HSE06 run on tetragonal double perovskite barium holmium tantalate, hole transport finished: Seebeck coefficient at 600 K (doping 1e+18 per cm³) = 830 μV/K, Seebeck coefficient at 600 K (doping 1e+19 per cm³) = 632 μV/K, Seebeck coefficient at 600 K (doping 1e+20 per cm³) = 433 μV/K, Seebeck coefficient at 600 K (doping 1e+21 per cm³) = 236 μV/K
HSE06 + SOC run on In0.5625Al0.4375As0.25P0.75/In0.125Al0.875As0.875P0.125 on InP(001) finished: electron barrier from the first layer into the second = -0.111 eV, hole barrier from the first layer into the second = -0.109 eV, calculated first layer's gap = 1.840 eV, calculated second layer's gap = 1.620 eV